{"formula": "AuTeI", "sg": "P21/c", "xc": "r2SCAN and r2SCAN+rVV10", "electronic contribution to the dielectric constant": 11.6, "ionic dielectric constant": 3.71, "RI": 3.41, "optical birefringence": 1.212, "reflectivity below the band gap": 0.298, "electronic polarizability α_e [Å³ per formula unit]": 18.3}
{"formula": "BaTa2O6", "sg": "Pbam", "xc": "DFT-HSE06", "electronic contribution to the dielectric constant": 4.24, "RI": 2.06, "optical birefringence": 0.158, "reflectivity below the band gap": 0.120, "electronic polarizability α_e [Å³ per formula unit]": 15.4}
{"formula": "NH4In(C2O4)2·2H2O", "sg": "P6222", "xc": "r2SCAN and r2SCAN+rVV10", "electronic contribution to the dielectric constant": 2.30, "RI": 1.52, "optical birefringence": 0.041, "reflectivity below the band gap": 0.042, "electronic polarizability α_e [Å³ per formula unit]": 19.0, "highest polar longitudinal optical phonon frequency [cm^-1]": 3640}
{"formula": "CaIn2TiO6", "sg": "R3", "xc": "DFT-HSE06", "electronic contribution to the dielectric constant": 4.23, "RI": 2.06, "optical birefringence": 0.070, "reflectivity below the band gap": 0.119, "electronic polarizability α_e [Å³ per formula unit]": 15.4}
{"formula": "YNiF5", "sg": "C2/c", "xc": "DFT-HSE06", "electronic contribution to the dielectric constant": 2.18, "RI": 1.48, "optical birefringence": 0.022, "reflectivity below the band gap": 0.037, "electronic polarizability α_e [Å³ per formula unit]": 6.73}
{"formula": "Sr(OH)2 (strontium hydroxide)", "sg": "Pnma", "xc": "DFT-HSE06", "electronic contribution to the dielectric constant": 2.54, "RI": 1.59, "optical birefringence": 0.024, "reflectivity below the band gap": 0.053, "electronic polarizability α_e [Å³ per formula unit]": 4.71, "experiment": "refractive index 1.599 (at 589 nm, middle principal value)"}
{"formula": "Li2ZnGeO4 (lithium zinc germanate)", "sg": "Pc", "xc": "DFT-r2SCAN", "electronic contribution to the dielectric constant": 3.09, "ionic dielectric constant": 3.51, "RI": 1.76, "optical birefringence": 0.030, "reflectivity below the band gap": 0.076, "electronic polarizability α_e [Å³ per formula unit]": 8.46}
{"formula": "Bi2ZnB2O7", "sg": "Pba2", "xc": "DFT-HSE06", "electronic contribution to the dielectric constant": 4.07, "RI": 2.02, "optical birefringence": 0.066, "reflectivity below the band gap": 0.114, "electronic polarizability α_e [Å³ per formula unit]": 17.6}
{"formula": "LiLa(CN2)2", "sg": "P21/m", "xc": "DFT-HSE06", "electronic contribution to the dielectric constant": 3.83, "RI": 1.96, "optical birefringence": 0.373, "reflectivity below the band gap": 0.105, "electronic polarizability α_e [Å³ per formula unit]": 11.9}
{"formula": "low-temperature 2H-barium manganite", "xc": "DFT-HSE06", "electronic contribution to the dielectric constant": 4.53, "RI": 2.13, "optical birefringence": 0.494, "reflectivity below the band gap": 0.130, "electronic polarizability α_e [Å³ per formula unit]": 8.89}
{"formula": "SrMgBeAl2N4", "sg": "P2/m", "xc": "DFT-HSE06", "electronic contribution to the dielectric constant": 4.69, "lowest optical phonon frequency at Γ [cm^-1]": 84, "highest Γ-point phonon frequency including LO–TO splitting [cm^-1]": 905}
{"formula": "double perovskite NaCa2IO6", "xc": "DFT-r2SCAN", "electronic contribution to the dielectric constant": 3.16, "ionic dielectric constant": 7.09, "RI": 1.78, "optical birefringence": 0.025, "reflectivity below the band gap": 0.079, "electronic polarizability α_e [Å³ per formula unit]": 12.7}
{"formula": "La3Ga5ZrO14", "sg": "P321", "xc": "DFT-HSE06", "electronic contribution to the dielectric constant": 3.65, "RI": 1.91, "optical birefringence": 0.026, "reflectivity below the band gap": 0.098, "electronic polarizability α_e [Å³ per formula unit]": 34.6}
{"formula": "GaCrSbO6", "sg": "P42nm", "xc": "DFT-HSE06", "electronic contribution to the dielectric constant": 5.19, "RI": 2.28, "optical birefringence": 0.066, "reflectivity below the band gap": 0.152, "electronic polarizability α_e [Å³ per formula unit]": 12.9}
{"formula": "BiInIrO6", "sg": "P-31c", "xc": "DFT-HSE06", "electronic contribution to the dielectric constant": 10.5, "RI": 3.24, "optical birefringence": 0.112, "reflectivity below the band gap": 0.279, "electronic polarizability α_e [Å³ per formula unit]": 21.9}
{"formula": "KNaNbOF5", "sg": "P4/nmm", "xc": "DFT-r2SCAN", "electronic contribution to the dielectric constant": 2.04, "ionic dielectric constant": 3.35, "RI": 1.43, "optical birefringence": 0.052, "reflectivity below the band gap": 0.031, "electronic polarizability α_e [Å³ per formula unit]": 9.16}